Calculated properties

| compound | symmetry | case | method | remark | result |
|---|---|---|---|---|---|
| KPdPS4(112) surface | P4_2/mnm, tetragonal | S-terminated, with half a plane of P and 2 S beneath, from the bulk band edges | r2SCAN+rVV10 | - | E_vac − E_CBM 4.1 eV |
| SrAgTe2 | I4/mmm, tetragonal | - | r2SCAN+rVV10 | - | average Bader volume of Ag 22.0 Å^3; average Bader volume of Sr 19.8 Å^3; average Bader volume of Te 36.8 Å^3 |
| Ba2Ca4SeS5 | C2/m, monoclinic | - | PBEsol | - | V/N 26 Å³/atom |
| Ba5I2O12 | Pnma, orthorhombic | - | r2SCAN | - | m_e* along b 0.65 m_0; m_e* along a 0.90 m_0; electron effective mass along [001] 0.94 m_0 |
| Sc8AgGa2 | C2/m, monoclinic | - | r2SCAN | - | electron population outside the atomic regions per formula unit 0.32 |
| Y2NiZnC | P4/mmm, tetragonal | - | MACE-MPA-0 (machine-learned potential) | - | lowest zone-centre optic mode frequency (negative when imaginary) 26.83 cm⁻¹ |
| BaOs(PO4)2 | C2/m, monoclinic | - | r2SCAN shifted to the HSE06 gap | - | calculated absorption onset relative to the band gap 0.12 eV; photon energy at which the direct absorption coefficient reaches 10 μm⁻¹ 3.23 eV; 589 nm absorption coefficient due to k-conserving transitions 0.00 per μm; theoretical maximum power conversion efficiency of a 0.5 μm thick solar cell from direct absorption 9.2 % |
| Ba6RhAu3 | P21/c | - | r2SCAN | - | density of states at the Fermi level with spin-orbit coupling 0.66 per eV per atom |
| rhombohedral AgScO2(01-12)/cubic Ge(100) stack | - | - | r2SCAN+rVV10 | - | work per unit area to separate the interface into two free surfaces 1.08 J m⁻²; smallest cross-interface atomic separation 1.88 Å; interfacial dipole shift -0.60 eV |
| orthorhombic Sr2Nb2O7(010)/cubic VFeSb(110) stack | - | - | r2SCAN+rVV10 | - | work per unit area to separate the interface into two free surfaces 1.19 J m⁻²; smallest cross-interface atomic separation 1.87 Å; interfacial dipole shift -0.592 eV |
| HfTa3C2As2 | P3m1 | - | r2SCAN | - | formation energy per atom -0.8 eV atom⁻¹ |
| La3AsS2 | Immm, orthorhombic | - | r2SCAN+rVV10 | - | V_zz at the As nucleus -0.90 ×10²¹ V/m²; η_Q(As) 0.31; magnitude of e²qQ/h at the As site 6.76 MHz; max. NQR freq. (As) 3.43 MHz; V_zz at the S nucleus -0.25 ×10²¹ V/m²; η_Q(S) 0.19 |
| Sc3Rh4Al | P4/nmm, tetragonal | - | r2SCAN | - | shear modulus μ 73 GPa; Young modulus 192 GPa |
| C5H3N2S2 | P2_1, monoclinic | - | r2SCAN+rVV10 | - | electron DOS effective mass 5.8 m_0; effective density of states in the conduction band at 300 K 3.5e+20 per cm³; ΔE to next CB (same spin) 0.00 eV; hole effective mass 1.6 m_0; DOS effective mass m*_DOS (holes) 3.1 m_0; effective density of states in the valence band at 300 K 1.4e+20 per cm³ |
| La3Rh4Bi2Sb2 | P-3m1, trigonal | - | r2SCAN | - | interband contribution to ε_2 at 0.5 eV 30; interband contribution to ε_2 at 0.75 eV 37; interband contribution to ε_2 at 1 eV 27; interband contribution to ε_2 at 1.25 eV 26; interband contribution to ε_2 at 1.5 eV 20; interband contribution to ε_2 at 2 eV 15 |
| film of hexagonal Pm(0001) on trigonal Si3N4(10-10) | - | - | r2SCAN+rVV10 with HSE06 band edges | this method failed a lab check: a barrier's change between two metals on one substrate; 4f levels left out | Schottky barrier to the conduction band 3.28 eV; Schottky barrier to the valence band 2.86 eV |